Calculated properties

TiNb4Mo3 (Pmmm) was studied in r2SCAN, where its states at the Fermi level equals 0.94 per eV per atom.
Within r2SCAN, IrTa$_3$Zr$_2$ (P6$_3$/mmc) is found to have a states at the Fermi level of 0.58 per eV per atom.